At the DFT-r2SCAN level, NdAlH₆ [No. 166] shows a m_e* (DOS) of 0.38 mₑ, a CB effective density of states at 300 K of 5.9e+18 cm^-3, an energy difference between the first and second conduction bands of 1.31 eV, a hole effective mass of 0.84 mₑ, a hole DOS mass m_dh of 2.5 mₑ and a N_v at 300 K of 9.7e+19 cm^-3.
According to DFT-r2SCAN, K₃Tl(TeO₃)₂ [No. 147] has a net spin moment of 0.00 μ_B/atom.
At the DFT-HSE06 level, silicon-site rhenium in lanthanum-silicon-oxygen glass (18.2 at.% La, 18.2 at.% Si and 63.6 at.% O) (remark: this method missed its lab check; a learned potential made the glass) shows a site-to-site standard deviation of the vertical transition level (0 → -1) relative to the valence band maximum of 0.45 eV and a site-to-site standard deviation of the vertical transition level (-1 → 0) relative to the valence band maximum of 0.55 eV.
At the DFT-PBEsol level, Cu₄TeSeS₆ [No. 1] (remark: doubtful: it relaxed to a cell whose proportions differ from the given one's by over 8%) shows a volume per atom of 18.8 Å³ per atom.
According to DFT-r2SCAN, interstitial Br in amorphous SiO2 (mean over sites) (remark: the same calculation in HSE06 failed its lab check; a learned potential made the glass) has a (1+/0) defect level above the top of the valence band of 0.84 eV and an acceptor ionization energy (0/1-) of 3.04 eV.
At the r2SCAN+U+rVV10 level, KPbCoCl5 [C2/c] shows an electric field gradient V_zz at Co of 1.63 ×10²¹ V/m², an electric field gradient asymmetry η at the cobalt nucleus of 0.65, a Co quadrupolar coupling constant C_Q (absolute value) of 16.6 MHz and a max. NQR freq. (Co) of 3.40 MHz.
According to r2SCAN with spin–orbit coupling, n-type carriers in Ag₄Bi₂O₅ [No. 52] has a maximum PF/τ at 300 K of 7.5 ×10¹⁰ W/(m K² s), a maximum PF/τ at 600 K of 14 ×10¹⁰ W/(m K² s) and a maximum PF/τ at 900 K of 17 ×10¹⁰ W/(m K² s).
According to DFT-r2SCAN, DyTiO3Cl [C2/m] (at 300 K) has a lattice thermal conductivity (κ_l) along [100] of 3.7 W/m-K, a κ_L along b of 5.7 W/m-K and a c-axis phonon thermal conductivity k_ph of 2.3 W/m-K.
According to r2SCAN shifted to the HSE06 gap with spin–orbit coupling, Pb₃Bi₂S₆ [No. 12] has a n(0) of 3.89, an ε_∞ of 15.1, an optical constant n at 589 nm of 4.49, a static electronic birefringence of 0.571, an optical anisotropy Δn (589 nm) of 0.441 and a photon energy at which the direct absorption coefficient reaches 1 μm⁻¹ of 0.87 eV.
At the DFT-r2SCAN level, Zr₆GeTe₂ [No. 189] shows a number of electrons in occupied 5s states per Te atom of 1.6, a band center ε_5s − E_F of occupied Te states of -13.36 eV, a number of electrons in occupied 5p states per Te atom of 4.2 and a band center ε_5p − E_F of occupied Te states of -5.32 eV.
At the r2SCAN+rVV10 and r2SCAN level, CaMgP₂Se₆ [No. 146] shows a stiffness coefficient c15 of 3.7 GPa.
According to DFT-r2SCAN, BiZnO₃ [No. 146] has a shear modulus μ of 34 GPa and an elastic modulus of 95 GPa.
At the WC level, FeSi [No. 216] shows a density of states N(E) averaged over approximately E_F ± 0.2 eV of 1.541 states/eV per atom, an average electron speed at the Fermi level of 2.006 10⁵ m/s, a degree of spin polarisation around E_F of -68.11 % and a largest single-site spin moment (m_max) of 1.058 Bohr magnetons.
At the r2SCAN+rVV10 level, amorphous Sb60Se30Te10 (remark: a learned potential made the glass) shows a harmonic specific heat at 500 K of 0.225 kJ/(kg K) and a harmonic specific heat at 600 K of 0.226 kJ/(kg K).
According to r2SCAN+rVV10, Y₈GeTe₄S₃ [No. 166] (remark: metallic, and in good metals electrons carry most of the heat) has a bulk-to-shear modulus ratio of 1.62, a compressional wave velocity of 4.98 km/s, a transverse speed of sound of 2.90 km/s, a Debye sound velocity v_D of 3.22 km/s, a Debye temperature (Θ_D) of 326 K and a κ_ph,min of 0.69 W/m-K.
At the DFT-PBEsol level, BaSrGe [No. 216] shows a longitudinal wave speed c_L in a polycrystal of 3.112 km/s, a polycrystalline transverse sound velocity of 1.659 km/s and a Debye temperature Θ_D from the average sound velocity of 162.9 K.